## Hf4NiAs [I422]
r²SCAN results
shortest Ni–As distance: 2.67 Å
shortest Hf–Ni distance: 2.76 Å

## NaCl·H2O [Pmma]
r²SCAN+rVV10 shifted to the HSE06 gap results
index of refraction along a at a wavelength of 589 nm: 1.50
refractive index n along [010] at λ = 589 nm: 1.55
refractive index n_c at 589 nm: 1.56

## Ti5InGa2 [I4/mcm]
r²SCAN results
main component V_zz of the EFG tensor at In: 0.51 ×10²¹ V/m²
EFG asymmetry parameter η at the In site: 0.00
magnitude of e²qQ/h at the In site: 9.61 MHz
highest pure quadrupole resonance frequency of indium: 1.60 MHz
main component V_zz of the EFG tensor at Ga: -4.17 ×10²¹ V/m²
EFG asymmetry parameter η at the Ga site: 0.06

## a-Zr-B-Nb (22 at.% B and 11 at.% Nb, balance Zr)
r²SCAN results
remark: a learned potential made the glass
harmonic c_V at 500 K: 0.323 J g⁻¹ K⁻¹
harmonic c_V at 600 K: 0.328 J g⁻¹ K⁻¹

## La3YAg4 [P4/mmm]
r²SCAN results
lanthanum 5d density of states at the Fermi energy per eV per lanthanum atom: 1.13
lanthanum 4f density of states at the Fermi energy per eV per lanthanum atom: 0.12
yttrium 4d density of states at the Fermi energy per eV per yttrium atom: 0.83
silver 4d density of states at the Fermi energy per eV per silver atom: 0.065

## CuNi9O10 [P-1]
r²SCAN+U results
V/N: 9.2 A^3/atom

## La2TeO6 [P212121]
r²SCAN results
NLO coefficient d_powder: 0.14 pm/V
largest second-harmonic generation d coefficient for all-parallel polarisations: 0.19 pm/V
Miller coefficient: 0.006 pm/V

## SrLaPd2Sb2 [P-3m1]
r²SCAN+rVV10 results
shortest Pd–Sb distance: 2.63 Å
shortest La–Pd distance: 3.36 Å
shortest Sr–Sb distance: 3.46 Å

## P-4m2 Si3Ge(112) [diamond structure (110)] on P-4m2 AlInP2(112) [zincblende (110)]
r²SCAN+rVV10 results
remark: not checked against measurements
valence-band edge of Si3Ge above that of AlInP2: 0.66 eV
conduction-band edge of Si3Ge above that of AlInP2: -0.69 eV

## ordered Ga0.5Al0.5Te0.125Se0.875 [P3m1], -1% uniaxial strain along [11-20]
rVV10 results
lowest optical phonon frequency at Γ (imaginary shown as negative): 12.90 cm⁻¹

## ErAu2 [I4/mmm]
BEEF-vdW results
ΔE_f: -0.86 eV/atom

## PbTa2O2F8 [P-1]
rev-vdW-DF2 results
density: 5.912 g/cc
mean distance to the closest neighbouring atom: 1.933 Å
a: 6.033 Å
b lattice parameter: 6.045 Å
c-axis lattice parameter: 6.486 Å
average distance from the Ta site to the atoms in its nearest-neighbour shell: 1.764 Å

## Na2HgGeO4 [Pmn21]
r²SCAN results
5d orbital population per Hg atom (occupied states): 9.9
Hg 5d-band center vs. VBM (occupied states): -4.60 eV
4s orbital population per Ge atom (occupied states): 0.5
Ge 4s-band center vs. VBM (occupied states): -6.22 eV
4p orbital population per Ge atom (occupied states): 1.0
Ge 4p-band center vs. VBM (occupied states): -3.15 eV

## ZnRhF5(11-1) [C2/c], terminated by a half layer of Rh over F, from the bulk band edges
r²SCAN results
surface ionisation energy: 7.30 eV

## Ca8Fe5Al3O20 [P1]
r²SCAN+U results
DOS effective mass m_d* of the conduction band: 20 m_e
N_c at room temperature: 2.3e+21 per cm³
spacing of the two lowest conduction bands in the spin channel of the CBM: 0.01 eV
effective hole mass: 2.8 m_e
hole DOS effective mass: 5.6 m_e
effective density of states at the valence band edge at room temperature: 3.3e+20 per cm³

## AgCO3 [C2/c], at 300 K
r²SCAN results
lattice contribution to the thermal conductivity parallel to a: 3.1 W/(m K)

## ordered SrCdSi0.5Ge0.5 [P4mm], on the lattice of Sr2Mg2SiGe
GGA-PBEsol results
remark: doubtful
orientationally averaged unscreened plasma frequency: 2.078 eV
in-plane Drude plasma frequency: 2.461 eV
directionally averaged resistivity–mean free path product: 58.12 10⁻¹⁶ Ω m²
basal-plane resistivity scaling figure of merit (ρ_0λ): 44.06 10⁻¹⁶ Ω m²
ρλ along the c-axis: 160.6 10⁻¹⁶ Ω m²

## HfZrTiS6 [Cm]
HLE16 results
direction-averaged hole mass m_h (harmonic mean): 0.534 m_e

## BaAmO3 [Imma]
r²SCAN results
m_e*: 2.60 m_e

## Sc5Zn2Ga5 [Immm]
r²SCAN results
shortest Zn–Ga distance: 2.47 Å
minimum Ga–Ga interatomic distance: 2.57 Å
shortest Sc–Ga distance: 2.76 Å

## BaCaBiF [P4/nmm]
r²SCAN results
remark: doubtful
c-axis lattice parameter: 9.823 Å

## Sc2VPO8 [I-4m2], at 1.5 GPa
GGA-PBEsol results
direction-averaged hole mass m_h (harmonic mean): 4.970 m_e

## Y2Ni2In [Cmmm]
r²SCAN results
4d orbital population per Y atom (occupied states): 2.1
band center ε_4d − E_F of occupied Y states: -2.22 eV
3d orbital population per Ni atom (occupied states): 8.9
band center ε_3d − E_F of occupied Ni states: -1.88 eV
5s orbital population per In atom (occupied states): 1.2
band center ε_5s − E_F of occupied In states: -5.72 eV

## Pd2AuCu3 [P4/mmm]
HSE results
lowest optical phonon frequency at Γ (imaginary shown as negative): 85.70 cm⁻¹

## 4H-SiC, complex of an oxygen substitutional on carbon and an oxygen substitutional on carbon (O_C–O_C)
HSE results
spin magnetic moment in the +2 charge state: 0 μ_B
spin magnetic moment in the 0 charge state: 0 μ_B
spin magnetic moment in the -1 charge state: 1 μ_B

## Cs2PaNpSe4 [P2/m]
HSE results
calculated energy band gap: 0.00 eV

## Fm-3m barium selenide (100)/P42/mnm tin dioxide (110) junction
r²SCAN+rVV10 results
interfacial work of separation: 0.791 J/m2
minimum distance across the interface d_min: 2.90 Å
interface dipole (ID): -1.46 eV

## KGaBr3 [C2/m]
DD-r²SCANH results
calculated energy band gap: 5.75 eV

## C4H12Co2N2O8P2 [P-1]
HSE results
calculated energy band gap: 5.14 eV

## HoCo12B6 [R-3m]
r²SCAN results
remark: 4f moments left out
logarithmic volume derivative of the magnetic moment: 1.71
hydrostatic bulk modulus: 221 GPa

## P21/c lanthanum oxyorthosilicate (10-1)/P63/mmc molybdenum ditelluride (0001) junction
r²SCAN+rVV10 results
interfacial work of separation: 0.374 J/m2
minimum distance across the interface d_min: 3.07 Å
interface dipole (ID): -0.0178 eV

## BiSbS3 [Pnma]
r²SCAN+rVV10 results
calculated minimum vertical band gap in the presence of SOC: 1.12 eV